Simulation summary

crystal; space group; theory; CIELAB lightness L*; CIELAB a*; colour coordinate b*; CIELAB chroma C*
YAuIn; P6_3/mmc; DFT-r2SCAN; 83; 0.00; 3; 3